{"compound": "AuAg2Ga", "space_group": "P-6m2", "method": "PBEsol", "lowest optical-branch frequency at the BZ center (negative for an imaginary mode) [cm^-1]": 49.30, "ρ_ph(300 K) in the ab plane [μΩ cm]": 6.277, "c-axis ρ_e-ph at 300 K [μΩ cm]": 6.519, "electron-phonon coupling parameter": 0.291, "electron mean free path at 300 K [nm]": 19.40}
{"compound": "L10 TiAl", "method": "revPBE", "lowest optical-branch frequency at the BZ center (negative for an imaginary mode) [cm^-1]": 261.0}